Compound; Space group; Case; Functional; Remark; Result
AlPd5Mg; No. 123; -; r²SCAN; -; "L* (CIELAB colour) 80; color coordinate a* -1; CIELAB b* 3; C*_ab 3"
Al2B3P4As; No. 160; -; r²SCAN; -; "cell parameter a 3.494 Å; unit-cell edge length c 43.91 Å; crystallographic density D_x 3.060 g cm⁻³; mean nearest-neighbour distance 2.089 Å"
hexagonal La2O3; P-3m1; N on O's site next to N on O's site; PBE0; "the host may rearrange around N_O–N_O(+8); N_O–N_O(+8) may not be converged; N_O–N_O(+4) may not be converged; a level of N_O–N_O may be missing"; ε(+4/+8) − E_v 0.89 eV
Tl2Pd3Sr; No. 191; -; r²SCAN; -; "imaginary part of the interband dielectric function at 3 eV 7.2; imaginary part of the interband dielectric function at 5 eV 4.9"
Pb2O5S; No. 12; -; r²SCAN; -; static relative permittivity 25
NaBNH5; No. 61; -; HSE; -; calculated band gap 5.5 eV
amorphous SrTiO3; -; interstitial Cu; HSE; "this method failed its lab check; a learned potential made the glass"; "σ[ε(+3/+2)] over sites, level referenced to the VBM 0.28 eV; σ[ε(+2/+1)] over sites, level referenced to the VBM 0.40 eV"
Ga2InRuBa; No. 123; -; r²SCAN; -; "per-atom electron population of the occupied Ba(5p) states 5.9; occupied Ba 5p band center relative to the Fermi level -14.18 eV; per-atom electron population of the occupied Ru(4d) states 7.5; occupied Ru 4d band center relative to the Fermi level -2.77 eV; per-atom electron population of the occupied In(5s) states 1.3; occupied In 5s band center relative to the Fermi level -5.77 eV"